Calculated properties

1. HoAuSi (P63mc): r²SCAN cell volume V (6 atoms) 121.2 Å³, volume per atom 20.20 Å³
2. Hf1 N4 Si2 (Imma, No. 74): GFN1-xTB (tight binding) cell volume V (28 atoms) 278.0 Å³